Simulation summary

Compound; Space group; System; Method; Result
C24H28N2O4; C2/c; at 3 GPa; r2SCAN+rVV10; hole mass (harmonic mean over directions) 1.968 m_e
KH4F5; I4_1/a; Cs-for-K substitution (Cs_{K}), 1 out of 4; HSE06; "theoretical widest gap near the Fermi level 9.631 eV; theoretical gap between filled and empty levels 9.631 eV"
La2Ga2Al5; P4/mmm; -; r2SCAN; bulk modulus 72 GPa
Y4ZrRh2N; C2/c; (3 0 -1)-oriented surface; PBEsol; surface energy 1.39 J/m2